Calculated properties

chalcopyrite CuGaTe₂
functional: revPBE+D3(BJ)
unit cell volume: 431.2 Å³
number of formula units Z: 4
volume per atom: 26.95 Å³

Ta₂VMoC₂ in P3m1
functional: DFT (PBEsol)
unit cell volume: 75.28 Å³
number of atoms in the cell: 6

MgZnO2 in Pmmn
functional: DFT (PBEsol)
unit cell volume: 76.37 Å³
number of formula units Z: 2
volume per atom: 9.546 Å³

ordered Ga₁.₅Al₀.₅NSb in Cm
functional: DFT (PBEsol)
unit cell volume: 294.3 Å³
number of atoms in the cell: 16

MgGeN2 in P3m1
functional: PET-OMat-S (machine-learned potential)
unit cell volume (Z = 1): 49.34 Å³

ordered Ta₀.₅Nb₀.₅Co₂Ga in P4/mmm
functional: SCAN
unit cell volume: 103.2 Å³
number of atoms in the cell: 8

Zr₃Co in Cmcm
functional: DFT (r2SCAN)
unit cell volume: 318.9 Å³
number of atoms in the cell: 16

Zr₄SiC₂S in P6̄m2
functional: PET-OMat-S (machine-learned potential)
unit cell volume: 127.4 Å³
number of atoms in the cell: 8
volume per atom: 15.92 Å³

Cd₅Be₃Se₄Te₄ in R3m
functional: DFT (r2SCAN)
unit cell volume (hexagonal axes): 1312 Å³
number of formula units Z: 3
volume per atom: 27.34 Å³

Cd₇S₆Se in R3m
functional: PW91
unit cell volume (hexagonal axes, Z = 3): 1127 Å³

hcp Ti
functional: PET-OMAD-S (machine-learned potential)
unit cell volume (2 atoms): 33.43 Å³

CaPbBr₄ in C2/m
functional: r2SCAN+rVV10
unit cell volume: 404.5 Å³
number of atoms in the cell: 12

RbAgSe in P4/nmm
functional: r2SCANh
unit cell volume: 169.2 Å³
number of atoms in the cell: 6

CaLa₂NbO₆ in P2₁/c
functional: MACE-MPA-0 (machine-learned potential)
unit cell volume: 288.8 Å³
number of atoms in the cell: 20
volume per atom: 14.44 Å³

HfRuGa₂ in Cmcm
functional: SevenNet-0 (machine-learned potential)
remark: doubtful: it relaxed to a cell whose proportions differ from the given one's by over 8%
unit cell volume (Z = 4): 262.6 Å³
volume per atom: 16.41 Å³

Ba2NiSbO6 in Fm-3m
functional: DFT (r2SCAN)
unit cell volume: 516.5 Å³
number of atoms in the cell: 40

AlNbO₄ in I4₁md
functional: DFT (r2SCAN)
unit cell volume (Z = 4): 247.5 Å³
volume per atom: 10.31 Å³

Zn₂InOF₅ in Cmm2
functional: r2SCAN+rVV10
unit cell volume: 436.3 Å³
number of formula units Z: 4
volume per atom: 12.12 Å³

Cu
functional: DFT (PBEsol)
unit cell volume: 45.43 Å³
number of atoms in the cell: 4

Sc₂O₃ in P3̄m1
functional: rigid-ion Morse (force field)
unit cell volume: 58.74 Å³
number of atoms in the cell: 5

In3GaP2As2 in Cm
functional: SCAN+rVV10
unit cell volume: 404.1 Å³
number of atoms in the cell: 16

Mg₃ZnO₄ in P2/m
functional: DFT (r2SCAN)
unit cell volume: 150.4 Å³
number of formula units Z: 2

Al in Fm-3m
functional: SCAN
unit cell volume (4 atoms): 64.46 Å³
volume per atom: 16.11 Å³

Ge₂Sb₂Te in R3̄m
functional: r2SCAN+rVV10
unit cell volume (hexagonal axes, 15 atoms): 378.6 Å³

MgTiO₃ in C2/m
functional: rigid-ion Morse (force field)
remark: doubtful: it relaxed to a cell whose proportions differ from the given one's by over 8%
unit cell volume (20 atoms): 231.0 Å³

NaLiLa7Co4Zn4B4 in I4mm
functional: r2SCAN+rVV10
unit cell volume (42 atoms): 873.2 Å³

Ca₂Mn₂Ge₂C in C2/m
functional: PET-OMat-S (machine-learned potential)
unit cell volume: 242.8 Å³
number of atoms in the cell: 14
volume per atom: 17.34 Å³

Ti2PtAuIn2 in P-6m2
functional: DFT (r2SCAN)
unit cell volume: 107.2 Å³
number of atoms in the cell: 6

La2YAlO6 in R-3
functional: OFR2
unit cell volume (hexagonal axes, Z = 3): 386.2 Å³

RbSnBi in P6₃mc
functional: DFT (PBEsol)
unit cell volume (6 atoms): 239.0 Å³

Cu4SnSiS6 in Cm
functional: MS0
unit cell volume: 449.7 Å³
number of atoms in the cell: 24

LiRh2Be2 in P4/mbm
functional: DFT (r2SCAN)
unit cell volume: 107.7 Å³
number of formula units Z: 2